| Formula | Space group | Functional | Remark | Result |
|---|---|---|---|---|
| AgCoPdO4 (silver cobalt palladium oxide) | Imma | DFT-HSE06 | - | calculated Eg (direct) 1.75 eV; bandgap calculated with spin–orbit coupling (SOC) 1.44 eV |
| Na5AsSe4Br2 | Amm2 | DFT-HSE06 | - | calculated Eg (direct) 2.22 eV |
| Nd2PdO4 (neodymium palladium oxide) | Cmce | DFT-HSE06 | 4f levels left out | calculated Eg (direct) 1.62 eV; bandgap calculated with spin–orbit coupling (SOC) 1.52 eV |
| Be2B2O5 | C2 | DFT-r2SCAN | - | calculated Eg (direct) 6.45 eV |
| C12H9BrClN3O4 | P-1 | r2SCAN+rVV10 | - | calculated Eg (direct) 2.12 eV |
| RbCuCdSe2 | Cmme | DFT-HSE06 | - | calculated Eg (direct) 2.98 eV; bandgap calculated with spin–orbit coupling (SOC) 2.62 eV |
| LTON (LaTiO2N) | I212121 | DFT-HSE06 | - | calculated Eg (direct) 2.32 eV; bandgap calculated with spin–orbit coupling (SOC) 2.28 eV |
| MgPa8S17 (magnesium protactinium sulfide) | C2/m | DFT-HSE06 | - | calculated Eg (direct) 1.61 eV |